h-BN, n-type carriers by r2SCAN + SOC -> Seebeck coefficient α for a doping density of 1e+18/cm³ at 600 K -574 μV K⁻¹, Seebeck coefficient α for a doping density of 1e+19/cm³ at 600 K -376 μV K⁻¹, Seebeck coefficient α for a doping density of 1e+20/cm³ at 600 K -190 μV K⁻¹, Seebeck coefficient α for a doping density of 1e+21/cm³ at 600 K -66 μV K⁻¹